Computed values

formula  symmetry  method  result
CsNiPu2S4  Cmcm  r²SCAN  zz component of the Cs electric-field-gradient tensor in its principal axis system 6.14 ×10²¹ V/m²; (V_xx − V_yy)/V_zz at the Cs site 0.80; abs(C_Q) for Cs 0.509 MHz; highest ν_NQR(Cs) 0.102 MHz; zz component of the Ni electric-field-gradient tensor in its principal axis system -7.25 ×10²¹ V/m²; (V_xx − V_yy)/V_zz at the Ni site 0.79
Ca4In3Ge4  C2/m  r²SCAN  elastic constant C11 76.6 GPa; elastic constant C12 35.2 GPa; elastic constant C13 31.1 GPa; elastic constant C22 88.8 GPa; elastic constant C23 32.2 GPa; elastic constant C33 83.1 GPa